Simulation summary

Gd2Rh2Hg (P4/mbm); r2SCAN+rVV10 (remark: the magnetic order is undecided); net moment: 0.00 μB per atom
inverse spinel Zn2SnO4 (Imma), holes; r2SCAN + SOC; Seebeck coefficient at 300 K (doping 1e+18 per cm³): 726 μV/K; Seebeck coefficient at 300 K (doping 1e+19 per cm³): 528 μV/K; Seebeck coefficient at 300 K (doping 1e+20 per cm³): 331 μV/K; Seebeck coefficient at 300 K (doping 1e+21 per cm³): 138 μV/K
K2GaO2F (P-3m1); BEEF-vdW; energy of formation: -2.00 eV per atom
Sr4In3Ge (Pmm2); DFT (r2SCAN); electrons per atom (filled shells, Ge 4p): 3.7; band centre from the Fermi level (filled shells, Ge 4p): -1.46 eV
AuGe2Te2 (C2/c); hybrid DFT (HSE06); theoretical band gap with spin-orbit coupling: 0.00 eV
K2PdBr2Cl2 (Pmm2); r2SCAN+rVV10; electron mass (along b): 0.61 m_e; electron mass (along c): 0.64 m_e; electron mass (along a): 6.7 m_e
V3C2P (P63/mmc); DFT (r2SCAN); energy of formation: -0.66 eV per atom
ScRu2Ga (P4/mmm); DFT (r2SCAN); elastic constant (C11): 272 GPa; elastic constant (C12): 129 GPa; elastic constant (C13): 125 GPa; elastic constant (C33): 303 GPa; elastic constant (C44): 75.2 GPa; elastic constant (C66): 90.1 GPa
Sr3Ge2B6O16 (P-1), missing O atom, 2i Wyckoff site with reduced coordinates (0.33, 0.93, 0.2); hybrid DFT (HSE06) (remark: further charges may be stable); transition level above valence band (+2/0): 3.83 eV; transition level below conduction band (+2/0): 2.78 eV
Sr2Ca3Pt2 (C2/m); DFT (r2SCAN); electrons per atom (filled shells, Pt 5d): 9.6; band centre from the Fermi level (filled shells, Pt 5d): -2.98 eV
Cs3Rb3NiF8 (R-3m); r2SCAN+U; electrons per atom (filled shells, Cs 5p): 5.9; band centre from the valence band top (filled shells, Cs 5p): -6.48 eV; electrons per atom (filled shells, Rb 4p): 6.0; band centre from the valence band top (filled shells, Rb 4p): -8.72 eV; electrons per atom (filled shells, Ni 3d): 8.1; band centre from the valence band top (filled shells, Ni 3d): -1.42 eV
HfPt9Al2 (P4/mmm); DFT (r2SCAN); absorption of a small sphere in water (400 to 700 nm): 8.5 μm²/μm³; absorption of a small sphere in water (700 to 1350 nm): 3.5 μm²/μm³
3R-NbSe2; GFN1-xTB (tight binding) (remark: doubtful: it relaxed to a cell whose proportions differ from the given one's by over 8%); bulk modulus: 62 GPa [experiment: NbSe2 (P63/mmc): bulk modulus = 41 GPa]
RhS2O6F2 (P-1); r2SCAN+rVV10; hole density of states mass: 7.8 m_e; effective density of valence states at 300 K: 5.4e+20 per cm³; distance to the next valence band of its spin: 0.17 eV
Y4GeSi3O14 (Pm), (011) surface plane; DFT (r2SCAN); surface energy: 1.20 J/m²
Mo3Sb (Pm-3n); SevenNet-0 (machine-learned potential); shear modulus (Hill average): 58.98 GPa; Young's modulus (Hill average): 161.4 GPa; elastic constant C11: 342.1 GPa; elastic constant C12: 136.3 GPa; elastic constant C44: 39.92 GPa; highest zone-centre vibration of the computed cell: 231.2 cm⁻¹
SnSTe (F-43m); DFT (r2SCAN); Poisson's ratio (Hill average): 0.286; longitudinal speed of sound in a polycrystal: 3.340 km/s; transverse speed of sound in a polycrystal: 1.827 km/s; elastic Debye temperature: 196.7 K
YPt3P (P4mm), (001) surface plane, Y-terminated, with Pt beneath and, on the other side, P-terminated, with 2 Pt beneath; DFT (r2SCAN); mean surface energy: 1.39 J/m²; mean tensile surface stress averaged over directions: 0.3 N/m
Au3In2Bi2 (C2/m); r2SCAN+rVV10; mean Bader basin volume (Au): 23.9 Å³; mean Bader basin volume (In): 22.4 Å³; mean Bader basin volume (Bi): 27.9 Å³
Rb2US4 (I4/mmm), interstitial H; the study of a defect in HSE06 (with r2SCAN+rVV10's lattice and size correction); formation energy of interstitial H⁺ at the valence-band top, from H2 gas, by HSE06: -0.18 eV
ScRh4Zn3 (R-3m); DFT (r2SCAN); root-mean-square Fermi velocity: 5.87 10⁵ m/s; plasma frequency along a: 5.28 eV; plasma frequency along b: 5.28 eV; plasma frequency along c: 5.12 eV
WFeRhPt (I-4m2); DFT (r2SCAN); resistivity times mean free path along worst axis: 12.5 ×10⁻¹⁶ Ω m²; spin polarisation of current: -23 %
RbTaTe3 (P6_3/mmc); r2SCAN+rVV10; band centre from the Fermi level (filled shells, Te 5p): -2.53 eV
BaPdCd (P4/nmm); DFT (PBEsol); shear modulus: 15 GPa; Young's modulus: 39 GPa